According to r²SCAN, NbEuO2N (Pmc21) has a total magnetic moment of 0.00 μB/formula unit.
At the r²SCAN level, CoRuSi (cobalt ruthenium silicide) (Pnma) shows a net magnetic moment per formula unit of 0.00 μB.